First-principles data

Q: What does MPB, on r2SCAN with the gap of G0W0 from r2SCAN give for orthorhombic SrSnO3 in Pnma (gap: G0W0)?
A: The shortest wavelength at which a waveguide's dispersion is anomalous is 613 nm.